{"compound": "C14 TiMn₂", "method": "r²SCAN+D3", "conventional cell volume [Å³]": 166.0, "number of formula units Z": 4}
{"compound": "IrBO₃", "space_group": "R3̄c", "method": "TM", "unit cell volume (hexagonal axes, 30 atoms) [Å³]": 278.3}
{"compound": "CuAsS", "space_group": "Imm2", "method": "r²SCAN+rVV10", "unit cell volume (12 atoms) [Å³]": 228.4, "volume per atom [Å³]": 19.03}
{"compound": "Y₂Os₂I", "space_group": "R3̄m", "method": "r²SCAN+rVV10", "volume of the conventional unit cell (hexagonal axes) [Å³]": 389.8, "number of atoms in the cell": 15}
{"compound": "TaWCN", "space_group": "P3m1", "method": "PBE", "unit cell volume [Å³]": 43.36, "number of formula units Z": 1}
{"compound": "NbW", "space_group": "P4/nmm", "method": "r2SCAN", "unit cell volume [Å³]": 67.29, "number of atoms in the cell": 4}
{"compound": "Ba₂AgAl", "space_group": "R3m", "method": "SOGGA", "unit cell volume (hexagonal axes) [Å³]": 473.9, "number of formula units Z": 3, "volume per atom [Å³]": 39.49}
{"compound": "MnP-type FeAs", "space_group": "Pnma", "method": "MACE-MPA-0 (machine-learned potential)", "unit cell volume [Å³]": 105.5, "number of formula units Z": 4}